First-principles data

r2SCAN meta-GGA predicts that Sn2ZrBa3O9 in P-3m1 has a gap slope with pressure of 77.8 meV/GPa, a calculated gap slope with log volume of -12.5 eV, a calculated least direct gap slope with log volume of -13.1 eV and a hydrostatic bulk modulus of 161 GPa.
r²SCAN+rVV10 gives ZnCdTe2 in P-4m2 a gap slope with pressure of 80.1 meV/GPa, a calculated gap slope with log volume of -3.78 eV, a calculated least direct gap slope with log volume of -3.78 eV and a hydrostatic bulk modulus of 47.2 GPa.
r²SCAN+rVV10 predicts that KSn(C2O4)F in P21/c has a gap slope with pressure of -107 meV/GPa, a calculated gap slope with log volume of 2.09 eV and a hydrostatic bulk modulus of 19.6 GPa.
r2SCAN meta-GGA predicts that RhPtCa2O6 in C2/m has a gap slope with pressure of -2.0 meV/GPa, a calculated gap slope with log volume of 0.35 eV, a calculated least direct gap slope with log volume of 0.48 eV, a log moment slope with log volume of 0.27 and a hydrostatic bulk modulus of 171 GPa.
r2SCAN meta-GGA predicts that K2HgO2 in I4/mmm has a gap slope with pressure of -59.4 meV/GPa, a calculated gap slope with log volume of 1.88 eV, a calculated least direct gap slope with log volume of -1.38 eV and a hydrostatic bulk modulus of 31.6 GPa.
r²SCAN+rVV10 predicts that C12H12N4O4Zn in P-1 has a gap slope with pressure of -54.0 meV/GPa, a calculated gap slope with log volume of 0.66 eV, a calculated least direct gap slope with log volume of 1.65 eV and a hydrostatic bulk modulus of 12.2 GPa.
r2SCAN meta-GGA gives KLiPO3F·H2O in P21/c a gap slope with pressure of 140 meV/GPa, a calculated gap slope with log volume of -4.69 eV, a calculated least direct gap slope with log volume of -4.76 eV and a hydrostatic bulk modulus of 33.4 GPa.
r2SCAN meta-GGA gives In2Ba3TeO9 in Immm a gap slope with pressure of 41.2 meV/GPa, a calculated gap slope with log volume of -5.53 eV, a calculated least direct gap slope with log volume of -5.53 eV and a hydrostatic bulk modulus of 134 GPa.
r²SCAN+rVV10 gives C10H2Ag4O8 in P21/c a gap slope with pressure of -67.4 meV/GPa, a calculated gap slope with log volume of 1.76 eV, a calculated least direct gap slope with log volume of 0.35 eV and a hydrostatic bulk modulus of 26.1 GPa.
r²SCAN+U gives MnZnF4 in Pnc2 a gap slope with pressure of -5.6 meV/GPa, a calculated gap slope with log volume of 0.52 eV, a calculated least direct gap slope with log volume of 0.69 eV, a log moment slope with log volume of 0.04 and a hydrostatic bulk modulus of 93.8 GPa.
r²SCAN+rVV10 predicts that Ba3Ca3As2P4 in P-62m has a gap slope with pressure of -0.1 meV/GPa, a calculated gap slope with log volume of 0.00 eV, a calculated least direct gap slope with log volume of 0.82 eV and a hydrostatic bulk modulus of 46.9 GPa.
r²SCAN+rVV10 gives PaTlCs2S4 in P2/m a gap slope with pressure of -106 meV/GPa, a calculated gap slope with log volume of 3.51 eV, a calculated least direct gap slope with log volume of 3.01 eV and a hydrostatic bulk modulus of 33.2 GPa.